We ran r²SCAN on Ra2LuIrO6 (Fm-3m) and found that its number of electrons in occupied 5d states per Lu atom is 1.4, its occupied Lu 5d band center relative to the Fermi level is -4.24 eV, its number of electrons in occupied 4f states per Lu atom is 14, its occupied Lu 4f band center relative to the Fermi level is -3.37 eV, its number of electrons in occupied 5d states per Ir atom is 6.4 and its occupied Ir 5d band center relative to the Fermi level is -4.54 eV.

We ran r²SCAN on Fe2Ir (C2/m) and found that its number of electrons in occupied 3d states per Fe atom is 6.6, its occupied Fe 3d band center relative to the Fermi level is -3.03 eV, its number of electrons in occupied 5d states per Ir atom is 8.1 and its occupied Ir 5d band center relative to the Fermi level is -3.54 eV.

When Sr2Pt2Sb (Immm) is calculated with r²SCAN+rVV10, the number of electrons in occupied 5d states per Pt atom is 9.3, the occupied Pt 5d band center relative to the Fermi level is -3.04 eV, the number of electrons in occupied 5s states per Sb atom is 1.7, the occupied Sb 5s band center relative to the Fermi level is -9.67 eV, the number of electrons in occupied 5p states per Sb atom is 4.1 and the occupied Sb 5p band center relative to the Fermi level is -3.12 eV.

We ran r²SCAN+U on Li2MnCr(PO4)2 (P21/m) and found that its number of electrons in occupied 2p states per O atom is 5.1 and its VBM-referenced center of mass of the occupied O 2p partial DOS is -5.80 eV.

We ran r²SCAN+U on CaMoF5 (C2/c) and found that its number of electrons in occupied 4d states per Mo atom is 3.8, its VBM-referenced center of mass of the occupied Mo 4d partial DOS is -2.79 eV, its number of electrons in occupied 2p states per F atom is 5.7 and its VBM-referenced center of mass of the occupied F 2p partial DOS is -4.60 eV.

We ran r²SCAN on Ba4PdBi (C2/c) and found that its number of electrons in occupied 5p states per Ba atom is 6.0, its occupied Ba 5p band center relative to the Fermi level is -14.59 eV, its number of electrons in occupied 4d states per Pd atom is 9.7, its occupied Pd 4d band center relative to the Fermi level is -2.94 eV, its number of electrons in occupied 6s states per Bi atom is 1.9 and its occupied Bi 6s band center relative to the Fermi level is -10.49 eV.

When CaTiTeO6 (P312) is calculated with r²SCAN, the number of electrons in occupied 3d states per Ti atom is 1.9, the VBM-referenced center of mass of the occupied Ti 3d partial DOS is -2.67 eV, the number of electrons in occupied 5s states per Te atom is 0.7, the VBM-referenced center of mass of the occupied Te 5s partial DOS is -8.62 eV, the number of electrons in occupied 5p states per Te atom is 1.2 and the VBM-referenced center of mass of the occupied Te 5p partial DOS is -4.87 eV.

We ran r²SCAN on Ti4PdIn5 (P4/mmm) and found that its number of electrons in occupied 5p states per In atom is 2.4 and its occupied In 5p band center relative to the Fermi level is -3.21 eV.

We ran r²SCAN+rVV10 on Rb3ScU2Se6 (C2/m) and found that its number of electrons in occupied 4p states per Rb atom is 6.0, its VBM-referenced center of mass of the occupied Rb 4p partial DOS is -12.41 eV, its number of electrons in occupied 3d states per Sc atom is 1.6, its number of electrons in occupied 6d states per U atom is 2.0, its number of electrons in occupied 5f states per U atom is 3.1 and its VBM-referenced center of mass of the occupied U 5f partial DOS is -0.40 eV.

When Mg3Ag5In (P6_3/mcm) is calculated with r²SCAN, the number of electrons in occupied 4d states per Ag atom is 9.9, the occupied Ag 4d band center relative to the Fermi level is -5.25 eV, the number of electrons in occupied 5s states per In atom is 1.3, the occupied In 5s band center relative to the Fermi level is -6.13 eV, the number of electrons in occupied 5p states per In atom is 3.1 and the occupied In 5p band center relative to the Fermi level is -3.39 eV.

When SrPdAl3 (Cmcm) is calculated with r²SCAN, the number of electrons in occupied 4d states per Pd atom is 9.4, the occupied Pd 4d band center relative to the Fermi level is -3.50 eV, the number of electrons in occupied 3p states per Al atom is 2.3 and the occupied Al 3p band center relative to the Fermi level is -2.63 eV.

When Y12Co6Cu (Im-3) is calculated with r²SCAN, the number of electrons in occupied 4d states per Y atom is 2.1, the occupied Y 4d band center relative to the Fermi level is -1.47 eV, the number of electrons in occupied 3d states per Co atom is 8.0, the occupied Co 3d band center relative to the Fermi level is -1.78 eV, the number of electrons in occupied 3d states per Cu atom is 9.7 and the occupied Cu 3d band center relative to the Fermi level is -2.56 eV.